Computed values

Mg3HfPt12 [P4/mmm, tetragonal]; r2SCAN; shear modulus G: 93.6 GPa; Young's modulus: 245 GPa; Poisson's ratio: 0.31; mass per unit volume: 17.5 g cm⁻³; bulk modulus (K): 216 GPa; elastic anisotropy (universal index): 0.40
Rb2SiCl6 [Fm-3m, cubic]; r2SCAN+rVV10; shear modulus G: 11 GPa; Young's modulus: 27 GPa
K2CuTaSe4 [Fddd, orthorhombic]; r2SCAN+rVV10; shear modulus G: 10.2 GPa; Young's modulus: 26.7 GPa; Poisson's ratio: 0.31; mass per unit volume: 4.66 g cm⁻³; bulk modulus (K): 21.5 GPa; elastic anisotropy (universal index): 2.0
MgIr4Zn2Ge [P4/mmm, tetragonal]; r2SCAN; shear modulus G: 105 GPa; Young's modulus: 272 GPa; Poisson's ratio: 0.29; mass per unit volume: 15 g cm⁻³; bulk modulus (K): 218 GPa; elastic anisotropy (universal index): 0.08
Sc6Ti20WC26 [Imm2, orthorhombic]; r2SCAN; shear modulus G: 168 GPa; Young's modulus: 407 GPa
Cu2RhGa [P4/mmm, tetragonal]; r2SCAN; shear modulus G: 76.7 GPa; Young's modulus: 202 GPa; Poisson's ratio: 0.32; mass per unit volume: 9.84 g cm⁻³; bulk modulus (K): 182 GPa; elastic anisotropy (universal index): 0.91
Mn2Pd9In [P4/mmm]; r2SCAN; shear modulus G: 51.2 GPa; Young's modulus: 139 GPa; Poisson's ratio: 0.36; mass per unit volume: 10.8 g cm⁻³; bulk modulus (K): 161 GPa; elastic anisotropy (universal index): 1.4
ordered ZnGa0.5Al0.5SbSe [P2_1, monoclinic]; r2SCAN+rVV10; shear modulus G: 31 GPa; Young's modulus: 78 GPa
spinel Y2MgS4 [Fd-3m, cubic]; r2SCAN; shear modulus G: 27 GPa; Young's modulus: 71 GPa
MoNiIr [P2_1/m, monoclinic]; r2SCAN; shear modulus G: 120 GPa; Young's modulus: 318 GPa; Poisson's ratio: 0.32; mass per unit volume: 14.3 g cm⁻³; bulk modulus (K): 296 GPa; elastic anisotropy (universal index): 0.28
La2BiO2 [I4/mmm, tetragonal]; r2SCAN+rVV10; shear modulus G: 34 GPa; Young's modulus: 87 GPa
V2MoO8 [C2/m, monoclinic]; r2SCAN; shear modulus G: 81 GPa; Young's modulus: 209 GPa
PdAuO2 [C2/m, monoclinic]; r2SCAN; shear modulus G: 34 GPa; Young's modulus: 94 GPa
YFe4Al [F-43m, cubic]; r2SCAN; shear modulus G: 44.7 GPa; Young's modulus: 113 GPa; Poisson's ratio: 0.27; mass per unit volume: 6.26 g cm⁻³; bulk modulus (K): 81.2 GPa; elastic anisotropy (universal index): 0.81
BaIr2Zn2B [P4/mmm, tetragonal]; r2SCAN; shear modulus G: 76.6 GPa; Young's modulus: 185 GPa; Poisson's ratio: 0.21; mass per unit volume: 10.4 g cm⁻³; bulk modulus (K): 92.2 GPa; elastic anisotropy (universal index): 0.83
CsSc4Zr2N7 [R-3m, rhombohedral]; r2SCAN; shear modulus G: 106 GPa; Young's modulus: 263 GPa